Computed values

We ran PBE on TiW4 (space group R-3m) and found that its volume of the unit cell (hexagonal axes) is 240.5 Å³ and its number of formula units Z is 3. We ran r2SCAN+U on Y3Mn2As2F7 (space group P4mm) and found that its unit cell volume (Z = 1) is 259.8 Å³. When PtSn2 (space group P2_1/c) is calculated with PBEsol, the unit cell volume is 273.1 Å³ and the number of atoms in the cell is 12. We ran r²SCAN on Sr2Pd6GaAs (space group R-3m) and found that its unit-cell volume (hexagonal axes, 30 atoms) is 633.9 Å³ and its volume per atom is 21.13 Å³.